First-principles data

| compound | space group | system | method | surface EA [eV] |
|---|---|---|---|---|
| Na4CdAs2 | R-3m | (11-20) surface, 7.7 Å film | r2SCAN | 3.14 |
| (110)-oriented orthorhombic AgBiSF2 surface | Cmcm, orthorhombic | 11.0 Å thin film | r²SCAN+D3(BJ) | 3.22 |
| Nb2W2O11 | R-3m | sheet, 1 layer | rVV10 | 6.62 |
| (001)-oriented triclinic SrGa2(P2O7)2 surface | P-1, triclinic | terminated by a half layer of Ga, with O beneath, from the bulk band edges | HSE06 | 2.31 |